r2SCAN gives Ag3AuSeS [No. 199] an energy above hull (E_hull) of 5 meV atom⁻¹, a cohesive energy per atom of 3.06 eV per atom, a density of 8.64 g/cm^3 and a ΔEf with SOC of -0.131 eV per atom. r2SCAN+U gives BaFe2(PO4)2 [No. 1] an rms vibrational amplitude of barium along a single axis at T = 298 K of 0.099 Å, an rms vibrational amplitude of iron along a single axis at T = 298 K of 0.083 Å, an rms vibrational amplitude of phosphorus along a single axis at T = 298 K of 0.071 Å and an rms vibrational amplitude of oxygen along a single axis at T = 298 K of 0.092 Å. r2SCAN+U predicts that Mg2CoV2O8 (magnesium cobalt vanadium oxide) [No. 64] has a hole effective density of states (Nv) at 300 K of 1.5e+20 per cm³, a splitting between the top valence band and the next same-spin band of 0.14 eV and a separation of the valence-band edges of the two spin channels of 0.29 eV. r2SCAN gives intermetallic CaMg2Cu2Sn2 [No. 166] a CIELAB lightness of 74, a CIE 1976 a* coordinate of 6, a yellowness (b*) of -7 and a C* of 10. r2SCAN predicts that Li5ThP3 (lithium thorium phosphide) [No. 63] has an effective mass of electrons along the crystallographic a axis of 0.29 m₀, a me*[001] of 0.30 m₀ and an electron mass parallel to the b-axis of 2.4 m₀. r2SCAN predicts that Ti10CoAs5 (titanium cobalt arsenide) [No. 97] has a shortest Co–As distance of 2.52 Å, a dNN(Ti–Ti) of 2.52 Å, a shortest Ti–As distance of 2.58 Å and a shortest Ti–Co distance of 2.59 Å. r2SCAN with HSE06 band edges gives an Al interstitial (Al_i) in calcium titanate-type MgAl2O4 (in the growth that favours it most) (remark: further charges may be stable) a formation energy for EF in the middle of the band gap of 4.26 eV. r2SCAN gives Sc3NbSn2C2 (scandium niobium tin carbide) [No. 156] an EFG tensor eigenvalue Vzz for Nb of 0.22 ×10²¹ V/m², a η of the EFG at Nb of 0.00, a magnitude of CQ(Nb) of 1.70 MHz and a frequency of the uppermost Nb NQR line of 0.283 MHz.